Calculated properties

When Zr2NiGe2 (space group C2/m) is calculated with r2SCAN, the bulk modulus K is 151 GPa.